Computed values

compound & symmetry & method & remark & total magnetic moment per formula unit [μB] \\
\hline
monoclinic AgFe3Se5 & Pc, #7 & r2SCAN meta-GGA & - & 0.00 \\
rhombohedral Cs3MgMn2Cl9 & R3m, #160 & r2SCAN+U+rVV10 & - & 0.00 \\
hexagonal Nb3CoAl3Ga2 & P-62m, #189 & DFT (PBEsol) & another spin order may be lower & 0.92 \\
triclinic RbBi2Br7 & P-1, #2 & r2SCAN+rVV10 & - & 0.00 \\